Simulation summary

Q: What does PBE0 give for Ba2SeH2 (I4/mmm)?
A: The volume of the conventional unit cell is 241.5 Å³ and the number of atoms in the cell is 10.

Q: What does optB88-vdW give for rock-salt HfN?
A: The volume of the conventional unit cell is 92.16 Å³ and the number of atoms in the cell is 8.

Q: What does r²SCAN-L give for Hf4Ru8SnGe3 (Pm-3m, no. 221)?
A: The volume of the conventional unit cell is 248.9 Å³ and the number of formula units Z is 1.

Q: What does DFT (LDA) give for HfNbCN (R3m, no. 160)?
A: The volume of the conventional unit cell (hexagonal axes) is 132.9 Å³ and the number of formula units Z is 3.

Task: estimate the r²SCAN+rVV10 result for vacancy-ordered double perovskite Cs2PtCl6.
Answer: volume of the conventional unit cell (Z = 4) 1042 Å³

Q: What does SevenNet-0+D3(BJ) (machine-learned potential) give for SbAsO4 (P21/m, no. 11)?
A: The volume of the conventional unit cell (12 atoms) is 178.5 Å³ and the volume per atom is 14.88 Å³.

Task: estimate the DFT-PBE result for InGaAl2P2N2 (Pm, no. 6).
Answer: volume of the conventional unit cell 132.7 Å³ and number of formula units Z 1

Q: What does DFT-r2SCAN give for W4Cr5 (I4/mmm, no. 139)?
A: The volume of the conventional unit cell is 243.7 Å³, the number of atoms in the cell is 18 and the volume per atom is 13.54 Å³.